Simulation summary

V4RuRh4 (I4/mmm)
functional: r2SCAN meta-GGA
remark: metallic, and in good metals electrons carry most of the heat
K/G: 4.03
longitudinal wave velocity: 5.61 km s⁻¹
transverse acoustic velocity: 2.42 km s⁻¹
Debye velocity: 2.74 km s⁻¹
θ_Debye: 341 K
κ_L,min: 1.0 W/m·K